{"compound": "AsSSc2", "space_group": "No. 166", "method": "DFT-r2SCAN", "volume of the conventional unit cell (hexagonal axes) [Å³]": 229.5, "number of formula units Z": 3}
{"compound": "BaO6SnSrZr", "space_group": "No. 216", "method": "DFT-r2SCAN", "volume of the unit cell [Å³]": 566.0, "number of atoms in the cell": 40}
{"compound": "KNa2YBr3Cl3", "space_group": "P1", "method": "DFT-HSE06", "cell volume (Z = 1) [Å³]": 314.9, "volume per atom [Å³]": 31.49}
{"compound": "Ti2MoNbRu4", "space_group": "P4/mmm", "method": "rev-vdW-DF2", "conventional cell volume [Å³]": 118.8, "number of formula units Z": 1, "volume per atom [Å³]": 14.85}
{"compound": "BaHf2O6Sr", "space_group": "No. 225", "method": "MACE-MPA-0 (machine-learned potential)", "cell volume [Å³]": 581.5, "number of formula units Z": 4}
{"compound": "Pt6SiSr2", "space_group": "No. 12", "method": "DFT-PBEsol", "volume of the conventional unit cell [Å³]": 327.2, "number of formula units Z": 2, "volume per atom [Å³]": 18.18}
{"compound": "SrZn3", "space_group": "No. 59", "method": "DFT-PBEsol", "cell volume V [Å³]": 171.4, "number of atoms in the cell": 8}
{"compound": "NbO5Pa", "space_group": "No. 17", "method": "DFT-r2SCAN", "unit cell volume (14 atoms) [Å³]": 201.6}